When triclinic C16H14O4 (P-1) is calculated with r²SCAN+rVV10, the energy above the hull (EAH) is 200 meV per atom, the cohesive energy E_c is 5.16 eV atom⁻¹ and the calculated density is 1.56 g/cm3.

When CaW2O6 (Pmn21) is calculated with DFT (r2SCAN), the calculated band gap with SOC is 0.00 eV.

When electrons in Cd2V2O7 (C2/m) is calculated with r²SCAN with spin–orbit coupling, the Seebeck coefficient (1e+18 cm⁻³ doping, 300 K) is -628 uV/K, the Seebeck coefficient (1e+19 cm⁻³ doping, 300 K) is -430 uV/K, the Seebeck coefficient (1e+20 cm⁻³ doping, 300 K) is -239 uV/K and the Seebeck coefficient (1e+21 cm⁻³ doping, 300 K) is -95 uV/K.

When tetragonal LaNbGe (P4/nmm) is calculated with PET-OMat-S (machine-learned potential), the elastic stiffness coefficient c44 is 18.83 GPa and the VRH Poisson's ratio is 0.356.

We ran hybrid DFT (HSE06) on 2H-CuAlO2 (P63/mmc) and found that its calculated lowest direct band-gap energy E_dir is 3.940 eV.

We ran r²SCAN+rVV10 on SrLaAuSe2S (Cmcm) and found that its rigidity modulus is 26.2 GPa, its E is 67.9 GPa, its Poisson coefficient is 0.29, its calculated density is 6.62 g/cm3, its inverse volume compressibility is 54.7 GPa and its universal elastic anisotropy index is 0.50.

We ran r²SCAN+rVV10 and r²SCAN on monoclinic Ba2SnSe2S2 (P21/m) and found that its ν of the strongest IR band is 182 cm⁻¹, its infrared intensity I_IR of the strongest IR-active phonon is 229 km/mol, its summed IR intensity ΣI_IR is 1531 km/mol and its highest polar LO phonon frequency is 377 cm⁻¹.

We ran hybrid DFT (HSE06) on KAl2GeAs (P-3m1) and found that its calculated direct gap E_g^dir is 0.65 eV.

We ran DFT (r2SCAN) on tetragonal BaCu4Se4 (I4/m) and found that its Ba 5p orbital occupancy per atom is 6.0, its DOS-weighted average of E − E_F over occupied Ba 5p states is -13.13 eV, its Cu 3d orbital occupancy per atom is 9.7, its DOS-weighted average of E − E_F over occupied Cu 3d states is -2.37 eV, its Se 4p orbital occupancy per atom is 4.9 and its DOS-weighted average of E − E_F over occupied Se 4p states is -2.78 eV.

When tetragonal TaO(PO4) is calculated with DFT (r2SCAN), the linear pressure coefficient of E_g is -1.0 meV/GPa, the calculated slope of E_g versus the natural logarithm of volume is 0.10 eV and the inverse volume compressibility is 101 GPa.

When monoclinic VMn6Ga3 (P21/m) is calculated with DFT (r2SCAN), the closest V–Mn contact distance is 2.58 Å, the closest Mn–Ga contact distance is 2.59 Å and the Mn–Mn nearest-neighbor distance is 2.63 Å.

When orthorhombic Sc5NbRu6 (Immm) is calculated with DFT (r2SCAN), the cell volume per atom is 16.2 Å³ per atom.

We ran r²SCAN+rVV10 on orthorhombic TbNpPo4 (Imm2) and found that its formation energy is -1.02 eV atom⁻¹.

When perovskite-type ScRh3B is calculated with DFT (r2SCAN), the relative increase in electrical resistivity with temperature at room temperature is 0.37 % per K, the volume resistivity at 77 K is 4.5 μΩ-cm, the ρ_wire (8 nm, 300 K, best of three axes) is 45 μΩ-cm, the 300 K current-weighted mean free path of conduction electrons is 5.0 nm, the Drude relaxation time at room temperature is 13 fs and the electronic thermal conductivity LσT at room temperature (Wiedemann–Franz) is 26 W/mK.

We ran DFT (r2SCAN) on tetragonal Sc12RuIn3 (P4/mmm) and found that its magnetization is 0.18 T and its electron spin polarisation at ε_F is 55 %.

We ran DFT (r2SCAN) on orthorhombic Zr3GeN (Cmcm) and found that its real part of the relative permittivity at 633 nm is 2.8 and its imaginary permittivity ε″ at 633 nm is 17.

When monoclinic In15SnO24 (C2) is calculated with DFT (r2SCAN), the In 5s PDOS at E_F (states/eV/In atom) is 0.028, the In 5p PDOS at E_F (states/eV/In atom) is 0.013, the Sn 5s PDOS at E_F (states/eV/Sn atom) is 0.048, the Sn 5p PDOS at E_F (states/eV/Sn atom) is 0.007 and the O 2p PDOS at E_F (states/eV/O atom) is 0.013.

When monoclinic CaN2Cl2 (C2/m) is calculated with hybrid DFT (HSE06), the calculated energy band gap is 7.21 eV.

We ran r²SCAN with HSE06 band edges on a missing silicon atom in orthorhombic SrSi6N8 (Imm2) (site 4d at 0 0.37 0.49) and found that its full width at half maximum of the emission band at room temperature for electron capture at charge -1 is 0.65 eV.

When hexagonal MoS2 (P63mc) is calculated with BEEF-vdW, the density of states N(E) averaged over approximately E_F ± 0.2 eV is 0.492 states/eV per atom.

We ran r²SCAN+rVV10 shifted to the HSE06 gap on monoclinic GeF2 (C2/c) and found that its refractive index in the long-wavelength limit is 1.73, its high-frequency dielectric constant is 2.99, its optical constant n at 589 nm is 1.76, its birefringence in the long-wavelength limit is 0.100, its refractive-index anisotropy at 589 nm is 0.117 and its Abbe number (ν_d) is 30.

When orthorhombic Ti2Te (Cmcm) is calculated with hybrid DFT (HSE06), the calculated energy band gap is 0.00 eV.

We ran r²SCAN+rVV10 and r²SCAN on olivine-type Mg2SnSe4 and found that its average ħω_LO is 33 meV.

When orthorhombic TiTa3B4 (Pmm2) is calculated with DFT (r2SCAN), the cell volume per atom is 11.0 Å³ per atom.